| Compound | System | Method | Lowest q = 0 optical phonon frequency ν$_{opt}$ (minus sign if imaginary) [cm⁻¹] |
|---|---|---|---|
| hexagonal Al$_4$SiC$_4$ | ε = +3% along [1-100], all other strain components zero | PET-OMat-S+D3(BJ) (machine-learned potential) | 80.39 |